| formula | symmetry | theory | result |
|---|---|---|---|
| titanium dioxide | P4_2/nmc | PBEsol+U | unit cell volume 58.21 Å³; number of atoms in the cell 6 |
| B1 calcium polonide | - | r2SCAN+rVV10 | unit cell volume (Z = 4) 274.9 Å³ |
| MoTiN | P2_1/c | DFT (PBE) | unit cell volume (12 atoms) 146.8 Å³ |
| Al4CuCo3 | P3m1 | r2SCAN+rVV10 | unit cell volume (Z = 1) 103.2 Å³ |